{"compound": "TiMnIr8", "space_group": "P4/m", "method": "DFT-PBEsol", "cell volume V [Å³]": 138.7, "number of formula units Z": 1}
{"compound": "trigonal In₂AlAsSb₂", "space_group": "P3m1, trigonal", "method": "DFT-PBE", "cell volume V (6 atoms) [Å³]": 191.7, "volume per atom [Å³]": 31.95}
{"compound": "monoclinic PrCuS₂ (praseodymium copper sulfide)", "space_group": "P2₁/c, monoclinic", "method": "r2SCAN+rVV10", "cell volume V [Å³]": 320.2, "number of atoms in the cell": 16, "volume per atom [Å³]": 20.01}
{"compound": "monoclinic V-Co compound VCo₂", "space_group": "C2/m, monoclinic", "method": "DFT-r2SCAN", "remark": "doubtful", "cell volume V (Z = 2) [Å³]": 68.71, "volume per atom [Å³]": 11.45}
{"compound": "trigonal Al₃B₃N₄Sb₂", "space_group": "P3m1, trigonal", "method": "rev-vdW-DF2", "cell volume V (12 atoms) [Å³]": 183.9}
{"compound": "monoclinic HfZrS₄ (hafnium zirconium sulfide)", "space_group": "C2/m, monoclinic", "method": "PET-OMat-S+D3(BJ) (machine-learned potential)", "cell volume V [Å³]": 259.9, "number of formula units Z": 2}
{"compound": "cubic rubidium lead trichloride", "method": "MACE-MPA-0 (machine-learned potential)", "cell volume V [Å³]": 187.3, "number of atoms in the cell": 5}
{"compound": "rhombohedral RbNaAt₂", "space_group": "R3̄m, rhombohedral", "method": "r2SCAN+rVV10", "cell volume V (hexagonal axes) [Å³]": 519.7, "number of formula units Z": 3, "volume per atom [Å³]": 43.31}
{"compound": "hexagonal La-Ir-Cu compound LaIr₃Cu₂", "space_group": "P6/mmm, hexagonal", "method": "DFT-PBEsol", "cell volume V (Z = 1) [Å³]": 98.21}
{"compound": "tetragonal Ga₄Al₂Sb₃As₃", "space_group": "P4̄m2, tetragonal", "method": "PET-OMat-S (machine-learned potential)", "cell volume V [Å³]": 322.0, "number of formula units Z": 1}
{"compound": "rhombohedral ZrSi₄C₅", "space_group": "R3m, rhombohedral", "method": "DFT-PBE", "cell volume V (hexagonal axes) [Å³]": 349.2, "number of formula units Z": 3}
{"compound": "ZrAgSi", "space_group": "P-6m2", "method": "DFT-r2SCAN", "cell volume V (3 atoms) [Å³]": 52.50, "volume per atom [Å³]": 17.50}
{"compound": "tetragonal Ti₅TaSb₂ (titanium tantalum antimonide)", "space_group": "P4̄m2, tetragonal", "method": "PET-OMat-S (machine-learned potential)", "cell volume V [Å³]": 143.3, "number of atoms in the cell": 8}
{"compound": "monoclinic La₆AgN₃ (lanthanum silver nitride)", "space_group": "P2₁/m, monoclinic", "method": "r2SCAN+rVV10", "cell volume V [Å³]": 504.4, "number of atoms in the cell": 20}
{"compound": "cubic Cu-Ir-In compound CuIr₃In₈", "space_group": "Pm3̄m, cubic", "method": "PET-MAD-S 1.6 (machine-learned potential)", "cell volume V (12 atoms) [Å³]": 256.4}
{"compound": "monoclinic CsInTe₂ (cesium indium telluride)", "space_group": "C2/c, monoclinic", "method": "BEEF-vdW", "cell volume V [Å³]": 3003, "number of formula units Z": 16, "volume per atom [Å³]": 46.92}
{"compound": "MoO3-II", "space_group": "P21/m", "method": "rVV10", "cell volume V [Å³]": 103.3, "number of formula units Z": 2}
{"compound": "Sc2(CN2)3", "space_group": "C2/m", "method": "r2SCAN+rVV10", "cell volume V [Å³]": 293.0, "number of formula units Z": 2}
{"compound": "rhombohedral HfZr₂Ti₂O₁₀ (hafnium zirconium titanium oxide)", "space_group": "R3m, rhombohedral", "method": "SevenNet-0 (machine-learned potential)", "cell volume V (hexagonal axes) [Å³]": 472.8, "number of atoms in the cell": 45}
{"compound": "orthorhombic Co-Fe compound CoFe₅", "space_group": "Amm2, orthorhombic", "method": "DFT-PBEsol", "remark": "doubtful", "cell volume V (12 atoms) [Å³]": 118.7}
{"compound": "SO", "space_group": "P21", "method": "r2SCAN+rVV10", "cell volume V [Å³]": 1253, "number of formula units Z": 32}
{"compound": "tetragonal Ca₃AsIBr₂", "space_group": "P4/mmm, tetragonal", "method": "TM", "cell volume V (Z = 1) [Å³]": 215.0}
{"compound": "hexagonal RbScS₂ (rubidium scandium sulfide)", "space_group": "P6₃/mmc, hexagonal", "method": "DFT (LDA)", "cell volume V [Å³]": 181.4, "number of formula units Z": 2}
{"compound": "tetragonal Ta-W-Mo compound TaW₄Mo₄", "space_group": "I4/mmm, tetragonal", "method": "DFT-r2SCAN", "cell volume V (18 atoms) [Å³]": 287.8}